Computed values

At the r2SCAN + SOC level, RbWSbO6 [Ima2] shows a magnitude of the valence-band spin splitting of 0.00 meV, a CB spin splitting of 32 meV and a conduction-band spin-splitting coefficient α of 0.26 eV Å. According to r2SCAN + SOC, As4 Ba3 Si1 [Pnma] has a magnitude of the valence-band spin splitting of 0.00 meV, a valence-band linear Rashba/Dresselhaus spin-splitting coefficient of 0.00 eV Å, a CB spin splitting of 0.00 meV and a conduction-band spin-splitting coefficient α of 0.00 eV Å. According to r2SCAN + SOC, Ca10 O24 P6 Se1 [P-3] has a magnitude of the valence-band spin splitting of 0.00 meV, a valence-band linear Rashba/Dresselhaus spin-splitting coefficient of 0.00 eV Å, a CB spin splitting of 0.00 meV and a conduction-band spin-splitting coefficient α of 0.00 eV Å. According to r2SCAN + SOC, Ag1 Rb1 S1 Se2 Zr1 [P2_1/m] has a magnitude of the valence-band spin splitting of 0.00 meV, a valence-band linear Rashba/Dresselhaus spin-splitting coefficient of 0.00 eV Å, a CB spin splitting of 0.00 meV and a conduction-band spin-splitting coefficient α of 0.00 eV Å. At the r2SCAN + SOC level, K2Zn(SeO4)2·6H2O [P2_1/c] shows a magnitude of the valence-band spin splitting of 0.00 meV, a valence-band linear Rashba/Dresselhaus spin-splitting coefficient of 0.00 eV Å, a CB spin splitting of 0.00 meV and a conduction-band spin-splitting coefficient α of 0.00 eV Å. At the r2SCAN + SOC level, KLiPbO3 (potassium lithium lead oxide) [P2_1/m] shows a magnitude of the valence-band spin splitting of 0.00 meV, a valence-band linear Rashba/Dresselhaus spin-splitting coefficient of 0.00 eV Å, a CB spin splitting of 0.00 meV and a conduction-band spin-splitting coefficient α of 0.00 eV Å. At the r2SCAN + SOC level, InGaSeS [P3m1] shows a magnitude of the valence-band spin splitting of 29 meV, a valence-band linear Rashba/Dresselhaus spin-splitting coefficient of 0.27 eV Å, a CB spin splitting of 0.00 meV and a conduction-band spin-splitting coefficient α of 0.22 eV Å. According to r2SCAN + SOC, KNaCuCl3 (potassium sodium copper chloride) [Cmcm] has a magnitude of the valence-band spin splitting of 0.00 meV, a valence-band linear Rashba/Dresselhaus spin-splitting coefficient of 0.00 eV Å, a CB spin splitting of 0.00 meV and a conduction-band spin-splitting coefficient α of 0.00 eV Å. At the r2SCAN + SOC level, CaCdSiO4 [Pnma] shows a magnitude of the valence-band spin splitting of 0.00 meV, a valence-band linear Rashba/Dresselhaus spin-splitting coefficient of 0.00 eV Å, a CB spin splitting of 0.00 meV and a conduction-band spin-splitting coefficient α of 0.00 eV Å. According to r2SCAN + SOC, Ra2Ca2P2O [I4/mmm] has a magnitude of the valence-band spin splitting of 0.00 meV, a valence-band linear Rashba/Dresselhaus spin-splitting coefficient of 0.00 eV Å, a CB spin splitting of 0.00 meV and a conduction-band spin-splitting coefficient α of 0.00 eV Å. At the r2SCAN + SOC level, YInSn2Br8 [P2/m] shows a magnitude of the valence-band spin splitting of 0.00 meV, a valence-band linear Rashba/Dresselhaus spin-splitting coefficient of 0.00 eV Å, a CB spin splitting of 0.00 meV and a conduction-band spin-splitting coefficient α of 0.00 eV Å. At the r2SCAN + SOC level, Rb2LiAlAs2 [Ibam] shows a magnitude of the valence-band spin splitting of 0.00 meV, a valence-band linear Rashba/Dresselhaus spin-splitting coefficient of 0.00 eV Å, a CB spin splitting of 0.00 meV and a conduction-band spin-splitting coefficient α of 0.00 eV Å. At the r2SCAN + SOC level, Na2SrThCl8 (sodium strontium thorium chloride) [P2/m] shows a magnitude of the valence-band spin splitting of 0.00 meV, a valence-band linear Rashba/Dresselhaus spin-splitting coefficient of 0.00 eV Å, a CB spin splitting of 0.00 meV and a conduction-band spin-splitting coefficient α of 0.00 eV Å. At the r2SCAN + SOC level, RbBBr4 [Cmcm] shows a magnitude of the valence-band spin splitting of 0.00 meV, a valence-band linear Rashba/Dresselhaus spin-splitting coefficient of 0.00 eV Å, a CB spin splitting of 0.00 meV and a conduction-band spin-splitting coefficient α of 0.00 eV Å. According to r2SCAN + SOC, In1 Li4 O6 Sb1 [C2] has a magnitude of the valence-band spin splitting of 7 meV and a CB spin splitting of 0.00 meV. At the r2SCAN + SOC level, Cs2AgSc3F12 (cesium silver scandium fluoride) [R-3m] shows a magnitude of the valence-band spin splitting of 0.00 meV, a valence-band linear Rashba/Dresselhaus spin-splitting coefficient of 0.00 eV Å, a CB spin splitting of 0.00 meV and a conduction-band spin-splitting coefficient α of 0.00 eV Å. At the r2SCAN + SOC level, Cd3(CO3)(SeO3)(OH)2 [Pnma] shows a magnitude of the valence-band spin splitting of 0.00 meV, a valence-band linear Rashba/Dresselhaus spin-splitting coefficient of 0.00 eV Å, a CB spin splitting of 0.00 meV and a conduction-band spin-splitting coefficient α of 0.00 eV Å. At the r2SCAN + SOC level, B2 Cs1 H1 O9 P2 [P2_1/c] shows a magnitude of the valence-band spin splitting of 0.00 meV, a valence-band linear Rashba/Dresselhaus spin-splitting coefficient of 0.00 eV Å, a CB spin splitting of 0.00 meV and a conduction-band spin-splitting coefficient α of 0.00 eV Å. According to r2SCAN + SOC, C13H9BrN4 [Cc] has a magnitude of the valence-band spin splitting of 0.00 meV and a CB spin splitting of 2 meV. At the r2SCAN + SOC level, Ac2 At2 Pb1 [R-3m] shows a magnitude of the valence-band spin splitting of 0.00 meV, a valence-band linear Rashba/Dresselhaus spin-splitting coefficient of 0.00 eV Å, a CB spin splitting of 0.00 meV and a conduction-band spin-splitting coefficient α of 0.00 eV Å. At the r2SCAN + SOC level, Ac1 Ag1 Se1 Te1 [R-3m] shows a magnitude of the valence-band spin splitting of 0.00 meV, a valence-band linear Rashba/Dresselhaus spin-splitting coefficient of 0.00 eV Å, a CB spin splitting of 0.00 meV and a conduction-band spin-splitting coefficient α of 0.00 eV Å. At the r2SCAN + SOC level, C13H14N6O2 [P-1] shows a magnitude of the valence-band spin splitting of 0.00 meV, a valence-band linear Rashba/Dresselhaus spin-splitting coefficient of 0.00 eV Å, a CB spin splitting of 0.00 meV and a conduction-band spin-splitting coefficient α of 0.00 eV Å. At the r2SCAN + SOC level, C15H14O3 [Pc] shows a magnitude of the valence-band spin splitting of 0.00 meV and a CB spin splitting of 0.00 meV. According to r2SCAN + SOC, Rb6PbBr8 (rubidium lead bromide) [R-3] has a magnitude of the valence-band spin splitting of 0.00 meV, a valence-band linear Rashba/Dresselhaus spin-splitting coefficient of 0.00 eV Å, a CB spin splitting of 0.00 meV and a conduction-band spin-splitting coefficient α of 0.00 eV Å. At the r2SCAN + SOC level, Si2PoSe3 [Cm] shows a magnitude of the valence-band spin splitting of 87 meV, a CB spin splitting of 3 meV and a conduction-band spin-splitting coefficient α of 0.12 eV Å. At the r2SCAN + SOC level, NbSeCl [R3m] shows a magnitude of the valence-band spin splitting of 12 meV, a valence-band linear Rashba/Dresselhaus spin-splitting coefficient of 0.19 eV Å and a CB spin splitting of 48 meV.